Simulation summary

rock-salt LiBr; PET-OMAD-S (machine-learned potential); cell volume V (8 atoms) 158.4 Å³